The (11-20) surface of RbNbCl6 (rubidium niobium chloride) (space group R-3m) (film 19.2 angstroms in thickness) was studied in HSE12s, where its theoretical minimum vertical band gap equals 3.371 eV.